NbAs (001) on top of NdSe (100) / r²SCAN+rVV10 / shortest distance across 2.60 Å / contact potential 1.85 eV
P42/nmc Nb4O5(100) on Cmc21 Si2N2O(110) / r²SCAN+rVV10 / shortest distance across 1.63 Å / interface dipole -0.314 eV
InP (100) on top of cubic CuI (100), lattice match 2 / r²SCAN+rVV10 / shortest distance across 2.19 Å
P6/mmm AlB2(0001) on R-3 MgPdF6(01-12) / r²SCAN+rVV10 / shortest distance across 1.67 Å
P42/mnm RuO2(100) on Fm-3m BaF2(110) / r²SCAN+rVV10 / shortest distance across 2.10 Å / interface dipole 3.27 eV
LaBi (100) on top of BaSnO3 (100) / r²SCAN+rVV10 / shortest distance across 2.58 Å / interface dipole -0.130 eV
tetragonal YSi2 (001) on top of ZnGeP2 (110), lattice match 2 / r²SCAN+rVV10 / shortest distance across 2.20 Å / interface dipole -0.337 eV
Fd-3m HfMo2(111) on P42/mnm GeO2(101) / r²SCAN+rVV10 / shortest distance across 1.98 Å
TaC (100) on top of rhombohedral MoS2 (0001) / r²SCAN+rVV10 / shortest distance across 2.77 Å / interface dipole -0.99 eV
CoSi (110) on top of MoO3 (100) / r²SCAN+rVV10 / shortest distance across 1.61 Å / interface dipole -1.34 eV
TiAl3 (101) on top of BaTiSi3O9 (11-20) / r²SCAN+rVV10 / shortest distance across 1.82 Å / interface dipole -0.211 eV
ThNi2 (10-10) on top of Bi2S3 (100) / r²SCAN+rVV10 / shortest distance across 2.08 Å / interface dipole -0.19 eV
Fm-3m Co2MnSi(110) on Fm-3m Co2FeSi(110) / r²SCAN+rVV10 / shortest distance across 2.44 Å / contact potential -0.165 eV
Pbcn Mo2C(010) on P6322 BaAl2O4(0001) / r²SCAN+rVV10 / shortest distance across 2.09 Å / interface dipole 1.15 eV
Al (100) on top of In2O3 (100), lattice match 3 / r²SCAN+rVV10 / shortest distance across 1.81 Å
IrO2 (100) on top of BaSrTi2O6 (100) [perovskite (110)] / r²SCAN+rVV10 / shortest distance across 1.97 Å / interface dipole 1.68 eV